First-principles data

compound & symmetry & system & functional & result \\
\hline
In$_2$Te$_2$Se & Cc & temp. 300 K & r²SCAN+rVV10 & 3rd-order/2nd-order force ratio in percent for thermal displacements with classical statistics 21; four-phonon scattering as a percentage of all scattering of heat-carrying phonons 21; coherences' conductivity κ$_C$ as a percentage of total lattice thermal conductivity 4 \\
gamma-BaP$_2$O$_6$ & - & temp. 300 K & r2SCAN & 3rd-order/2nd-order force ratio in percent for thermal displacements with classical statistics 13 \\
InSe$_3$ & P1 & temp. 300 K & r²SCAN+rVV10 & 3rd-order/2nd-order force ratio in percent for thermal displacements with classical statistics 20; four-phonon scattering as a percentage of all scattering of heat-carrying phonons 12; coherences' conductivity κ$_C$ as a percentage of total lattice thermal conductivity 5 \\
MgGaF$_5$ & P2$_1$2$_1$2$_1$ & temp. 300 K & r2SCAN & 3rd-order/2nd-order force ratio in percent for thermal displacements with classical statistics 18; four-phonon scattering as a percentage of all scattering of heat-carrying phonons 7; coherences' conductivity κ$_C$ as a percentage of total lattice thermal conductivity 15 \\
Yb$_2$RuH$_6$ & Fm$\bar{3}$m & temp. 300 K & r2SCAN & 3rd-order/2nd-order force ratio in percent for thermal displacements with classical statistics 19 \\
wurtzite BN & - & temp. 600 K & r2SCAN & 3rd-order/2nd-order force ratio in percent for thermal displacements with classical statistics 10; four-phonon scattering as a percentage of all scattering of heat-carrying phonons 6; coherences' conductivity κ$_C$ as a percentage of total lattice thermal conductivity 0.00 \\
infinite-layer SrCuO$_2$ & - & temp. 600 K & r2SCAN & 3rd-order/2nd-order force ratio in percent for thermal displacements with classical statistics 29; four-phonon scattering as a percentage of all scattering of heat-carrying phonons 13; coherences' conductivity κ$_C$ as a percentage of total lattice thermal conductivity 6 \\
CuAu-ordered InGaP$_2$ & P$\bar{4}$m2 & temp. 300 K & r2SCAN & 3rd-order/2nd-order force ratio in percent for thermal displacements with classical statistics 16; four-phonon scattering as a percentage of all scattering of heat-carrying phonons 25; coherences' conductivity κ$_C$ as a percentage of total lattice thermal conductivity 0.00 \\
Na$_3$MoO$_3$F$_3$ & R3 & temp. 300 K & r2SCAN & 3rd-order/2nd-order force ratio in percent for thermal displacements with classical statistics 18; four-phonon scattering as a percentage of all scattering of heat-carrying phonons 11; coherences' conductivity κ$_C$ as a percentage of total lattice thermal conductivity 16 \\
YBiO3 & Pnma & at 600 K & r2SCAN & 3rd-order/2nd-order force ratio in percent for thermal displacements with classical statistics 24; four-phonon scattering as a percentage of all scattering of heat-carrying phonons 13; coherences' conductivity κ$_C$ as a percentage of total lattice thermal conductivity 20 \\
minium (Pb$_3$O$_4$) & - & temp. 300 K & r2SCAN & 3rd-order/2nd-order force ratio in percent for thermal displacements with classical statistics 18; four-phonon scattering as a percentage of all scattering of heat-carrying phonons 22; coherences' conductivity κ$_C$ as a percentage of total lattice thermal conductivity 16 \\
YWN3 & Cmcm & at 300 K & r2SCAN & 3rd-order/2nd-order force ratio in percent for thermal displacements with classical statistics 12; four-phonon scattering as a percentage of all scattering of heat-carrying phonons 3; coherences' conductivity κ$_C$ as a percentage of total lattice thermal conductivity 1 \\
Mg3PdO2(BO3)2 & C2/m & at 300 K & r2SCAN & 3rd-order/2nd-order force ratio in percent for thermal displacements with classical statistics 13; four-phonon scattering as a percentage of all scattering of heat-carrying phonons 5; coherences' conductivity κ$_C$ as a percentage of total lattice thermal conductivity 1 \\
YScO$_2$Se & P2$_1$/m & temp. 600 K & r2SCAN & 3rd-order/2nd-order force ratio in percent for thermal displacements with classical statistics 21; four-phonon scattering as a percentage of all scattering of heat-carrying phonons 10; coherences' conductivity κ$_C$ as a percentage of total lattice thermal conductivity 10 \\
BaCuTiS$_3$ & Cmcm & temp. 300 K & r2SCAN & 3rd-order/2nd-order force ratio in percent for thermal displacements with classical statistics 21; four-phonon scattering as a percentage of all scattering of heat-carrying phonons 9; coherences' conductivity κ$_C$ as a percentage of total lattice thermal conductivity 5 \\
SrNi$_2$Fe(PO$_4$)$_3$ & Imma & temp. 600 K & r²SCAN+U & 3rd-order/2nd-order force ratio in percent for thermal displacements with classical statistics 19; four-phonon scattering as a percentage of all scattering of heat-carrying phonons 12; coherences' conductivity κ$_C$ as a percentage of total lattice thermal conductivity 21 \\
Ru & - & temp. 600 K & r2SCAN & 3rd-order/2nd-order force ratio in percent for thermal displacements with classical statistics 17; four-phonon scattering as a percentage of all scattering of heat-carrying phonons 27; coherences' conductivity κ$_C$ as a percentage of total lattice thermal conductivity 0.00 \\
MgBeTe2 & Pmn21 & at 300 K & r²SCAN+rVV10 & 3rd-order/2nd-order force ratio in percent for thermal displacements with classical statistics 19; four-phonon scattering as a percentage of all scattering of heat-carrying phonons 12; coherences' conductivity κ$_C$ as a percentage of total lattice thermal conductivity 0.00 \\
chalcopyrite BeSnAs$_2$ & I$\bar{4}$2d & temp. 600 K & r2SCAN & 3rd-order/2nd-order force ratio in percent for thermal displacements with classical statistics 23; four-phonon scattering as a percentage of all scattering of heat-carrying phonons 15; coherences' conductivity κ$_C$ as a percentage of total lattice thermal conductivity 1 \\
K$_2$Sm$_2$IrO$_7$ & R$\bar{3}$c & temp. 300 K & r2SCAN & 3rd-order/2nd-order force ratio in percent for thermal displacements with classical statistics 16; four-phonon scattering as a percentage of all scattering of heat-carrying phonons 9; coherences' conductivity κ$_C$ as a percentage of total lattice thermal conductivity 10 \\
MgHfN$_2$ & R$\bar{3}$m & temp. 600 K & r2SCAN & 3rd-order/2nd-order force ratio in percent for thermal displacements with classical statistics 17; four-phonon scattering as a percentage of all scattering of heat-carrying phonons 12; coherences' conductivity κ$_C$ as a percentage of total lattice thermal conductivity 5 \\
KPt$_2$S$_3$ & R$\bar{3}$m & temp. 300 K & r2SCAN & 3rd-order/2nd-order force ratio in percent for thermal displacements with classical statistics 16; four-phonon scattering as a percentage of all scattering of heat-carrying phonons 11; coherences' conductivity κ$_C$ as a percentage of total lattice thermal conductivity 4 \\
MgNiF4 & I41md & at 600 K & r²SCAN+U & 3rd-order/2nd-order force ratio in percent for thermal displacements with classical statistics 28; four-phonon scattering as a percentage of all scattering of heat-carrying phonons 14; coherences' conductivity κ$_C$ as a percentage of total lattice thermal conductivity 13 \\
Hg$_2$Cd$_2$ZnTe$_5$ & I$\bar{4}$m2 & temp. 300 K & r²SCAN+rVV10 & 3rd-order/2nd-order force ratio in percent for thermal displacements with classical statistics 25; four-phonon scattering as a percentage of all scattering of heat-carrying phonons 37; coherences' conductivity κ$_C$ as a percentage of total lattice thermal conductivity 14 \\
Na$_2$HPO$_4$·H$_2$O & P$\bar{1}$ & temp. 300 K & r2SCAN & 3rd-order/2nd-order force ratio in percent for thermal displacements with classical statistics 17 \\
CuBSe$_2$ & C2/m & temp. 300 K & r2SCAN & 3rd-order/2nd-order force ratio in percent for thermal displacements with classical statistics 19; coherences' conductivity κ$_C$ as a percentage of total lattice thermal conductivity 7 \\
BaYCuFeO5 & P4mm & at 600 K & r²SCAN+U & 3rd-order/2nd-order force ratio in percent for thermal displacements with classical statistics 25; four-phonon scattering as a percentage of all scattering of heat-carrying phonons 13; coherences' conductivity κ$_C$ as a percentage of total lattice thermal conductivity 20 \\
Hf$_3$ZrO$_8$ & P1 & temp. 300 K & r2SCAN & 3rd-order/2nd-order force ratio in percent for thermal displacements with classical statistics 12; four-phonon scattering as a percentage of all scattering of heat-carrying phonons 3; coherences' conductivity κ$_C$ as a percentage of total lattice thermal conductivity 4 \\
Rb$_3$Ag$_3$P$_2$ & R$\bar{3}$m & temp. 300 K & r²SCAN+rVV10 & 3rd-order/2nd-order force ratio in percent for thermal displacements with classical statistics 25; four-phonon scattering as a percentage of all scattering of heat-carrying phonons 20; coherences' conductivity κ$_C$ as a percentage of total lattice thermal conductivity 11 \\
triclinic CaGe$_2$O$_5$ & - & temp. 600 K & r2SCAN & 3rd-order/2nd-order force ratio in percent for thermal displacements with classical statistics 20; four-phonon scattering as a percentage of all scattering of heat-carrying phonons 11; coherences' conductivity κ$_C$ as a percentage of total lattice thermal conductivity 20 \\
Ca2VN3 & C2/c & at 300 K & r2SCAN & 3rd-order/2nd-order force ratio in percent for thermal displacements with classical statistics 13; four-phonon scattering as a percentage of all scattering of heat-carrying phonons 9; coherences' conductivity κ$_C$ as a percentage of total lattice thermal conductivity 18 \\
LaSeCl & Pnma & temp. 600 K & r²SCAN+rVV10 & 3rd-order/2nd-order force ratio in percent for thermal displacements with classical statistics 23; four-phonon scattering as a percentage of all scattering of heat-carrying phonons 12; coherences' conductivity κ$_C$ as a percentage of total lattice thermal conductivity 15 \\